Simulation summary

Zr3Ni3Bi4 in I-43d by r²SCAN => energy above hull 65 meV/atom, cohesive energy 4.39 eV/atom, density 10.58 g/cm³, formation energy with spin-orbit coupling -0.328 eV/atom
Tl4GeS4 in Cc, monoclinic by r²SCAN+rVV10 => energy above hull 0.0 meV/atom, cohesive energy 3.36 eV/atom, density 6.88 g/cm³, formation energy with spin-orbit coupling -0.435 eV/atom; vs measured: Tl4GeS4 (monoclinic): density 6.84 g/cm³ (X-ray density)
BaMn(SeO4)2 in R-3, rhombohedral by r²SCAN+U => energy above hull 52 meV/atom, density 4.65 g/cm³
Rb5Te2I2 in Cmce, orthorhombic by r²SCAN+rVV10 => energy above hull 31 meV/atom, cohesive energy 2.71 eV/atom, density 3.84 g/cm³, formation energy with spin-orbit coupling -1.360 eV/atom
K2CaThO4 in P2/m, monoclinic by r²SCAN => energy above hull 22 meV/atom, cohesive energy 5.53 eV/atom, density 4.97 g/cm³, formation energy with spin-orbit coupling -2.892 eV/atom
CePdI6 in P-31m, trigonal by r²SCAN+rVV10 => energy above hull 86 meV/atom, cohesive energy 3.04 eV/atom, density 5.34 g/cm³, formation energy with spin-orbit coupling -0.848 eV/atom
Li4GdOsO6 in C2, monoclinic by r²SCAN => energy above hull 40 meV/atom, cohesive energy 5.15 eV/atom, density 6.19 g/cm³, formation energy with spin-orbit coupling -2.189 eV/atom
K4NpPu3O12 in C2/m, monoclinic by r²SCAN+U => energy above hull 41 meV/atom, density 6.99 g/cm³
CoAuS2 in P63/mmc, hexagonal by r²SCAN => energy above hull 0.0 meV/atom, cohesive energy 3.95 eV/atom, density 7.89 g/cm³, formation energy with spin-orbit coupling -0.433 eV/atom
C12H18FeO6Sn in P-1, triclinic by r²SCAN+rVV10 => energy above hull 180 meV/atom, cohesive energy 4.62 eV/atom, density 1.85 g/cm³, formation energy with spin-orbit coupling -0.409 eV/atom
Li4Co3Sn3Sb2O16 in Cm by r²SCAN+U => energy above hull 31 meV/atom, density 5.63 g/cm³, formation energy with spin-orbit coupling -1.819 eV/atom
cubic boracite Mg3B7O13Cl by r²SCAN => energy above hull 8 meV/atom, cohesive energy 6.33 eV/atom, density 2.98 g/cm³; vs measured: Mg3B7O13Cl (boracite, Pca21): density 2.96 g/cm³ (single crystal)